First-principles data

crystal & space group & case & method & result \\
\hline
MnAl2 & P4/mmm & on the lattice of MnGa2 & SCAN & total magnetic moment per atom 0.62 μB/atom \\
Sr₅Te₄S & I4/mmm & negative charge carriers (e⁻) & r2SCAN + spin-orbit coupling & thermopower at 600 K for a doping level of 1e+18 cm⁻³ -569 μV K⁻¹; thermopower at 600 K for a doping level of 1e+19 cm⁻³ -372 μV K⁻¹; thermopower at 600 K for a doping level of 1e+20 cm⁻³ -186 μV K⁻¹; thermopower at 600 K for a doping level of 1e+21 cm⁻³ -55 μV K⁻¹ \\
Be₃B₂C & Pnma & - & r²SCAN & ρ 2.23 g cm⁻³; energy relative to competing phases 94 meV per atom; cohesive energy (E_coh) 5.34 eV per atom \\
Lu₂GeO₅ & P2₁/c & - & r²SCAN & gravimetric heat capacity at constant volume (298 K) 0.304 J/(g K) \\